First-principles data

Calculations on Ca2Zn3Al(010) surface (space group No. 8) (6.7 Å film) with DFT (PBEsol) yield a work function of 3.70 eV.

With r2SCAN meta-GGA, we obtain for the (0001) surface of SrCa3Mg8 (space group R3m) (ending in 3 Mg over Ca, Mg, Ca, 3 Mg and Ca) a work function of 3.75 eV.

Calculations on YNiAl3(100) surface (space group No. 62) (Al-terminated, with NiAl beneath) with r2SCAN meta-GGA yield a work function of 4.38 eV.

With r2SCAN meta-GGA, we obtain for CoAl2Si2(100) surface (space group No. 12) (terminated by 2 Al, with Si beneath) a work function of 4.45 eV.

With r2SCAN meta-GGA, we obtain for Sr2InGe(10-1) surface (space group No. 11) a work function of 2.49 eV.

Calculations on ScRh4In3(116) surface (space group No. 139) with r2SCAN meta-GGA yield a work function of 4.29 eV.

With r2SCAN meta-GGA, we obtain for Ca2MnPt3Ge4(001) surface (space group No. 115) (Pt-terminated, with 2 Ge beneath) a work function of 4.77 eV.

Calculations on Nb5In2(100) surface (space group No. 12) (14.9 Å film) with r2SCAN meta-GGA yield a work function of 3.69 eV.

Calculations on the (211) surface of TiW7 (space group Im-3m) (ending in 4 W over TiW3) with r2SCAN meta-GGA yield a work function of 4.29 eV.

Calculations on ordered TiSe0.5S1.5(0001) surface (space group No. 164) with r2SCAN+rVV10 yield a work function of 5.84 eV.

Calculations on Co2Al3(01-12) surface (space group No. 164) with r2SCAN meta-GGA yield a work function of 4.66 eV.

Calculations on Cu3Sn(001) surface (space group No. 139) (terminated by half a plane of CuSn, with 2 Cu beneath) with r2SCAN meta-GGA yield a work function of 4.59 eV.

With r2SCAN meta-GGA, we obtain for the (001) surface of MnCo5Al4 (space group P4/mmm) (ending in Co over Mn) a work function of 4.31 eV.

With r2SCAN meta-GGA, we obtain for Pd4Au(015) surface (space group No. 71) a work function of 5.23 eV.

With r2SCAN meta-GGA, we obtain for K2IrTaO6(100) surface (space group No. 225) a work function of 3.30 eV.

With r2SCAN+D3(BJ)+SOC, we obtain for the (001) surface of La5YIn6 (space group Immm) (8.2 Å film) a work function of 3.13 eV.